Computed values

PBE+D3(BJ) gives β-Sb2Te3 (C2/m) a volume of the conventional unit cell (20 atoms) of 617.0 Å³.